With r²SCAN, we obtain for SrCu3Zn2 (space group Cmcm) a density of states at the Fermi level of 0.44 per eV per atom.
With r²SCAN, we obtain for YScSeS (space group R3m) a density of states at the Fermi level of 0.14 per eV per atom.
Calculations on Ti3Zn7 (space group C2/m) with r²SCAN yield a density of states at the Fermi level of 0.44 per eV per atom.
With r²SCAN, we obtain for La3Ir8In (space group R3m) a density of states at the Fermi level of 1.17 per eV per atom.
With r²SCAN+rVV10, we obtain for La6Ge2SiTe3 (space group C2/m) a density of states at the Fermi level of 0.092 per eV per atom.
Calculations on Ti8FeNi3 (space group P4/mmm) with r²SCAN yield a density of states at the Fermi level of 0.76 per eV per atom.
Calculations on WMoNi6 (space group Pmm2) with r²SCAN yield a density of states at the Fermi level of 0.68 per eV per atom.
With r²SCAN, we obtain for HfTiPd4Al2 (space group P-6m2) a density of states at the Fermi level of 0.67 per eV per atom.